Computed values

Task: estimate the PBEsol result for zinc orthostannate (Pbam, orthorhombic).
Answer: cell volume V (14 atoms) 161.7 Å³

Task: estimate the CHGNet 0.3.0 (machine-learned potential) result for In3GaP4 (P-43m, cubic).
Answer: volume of the conventional unit cell (8 atoms) 195.6 Å³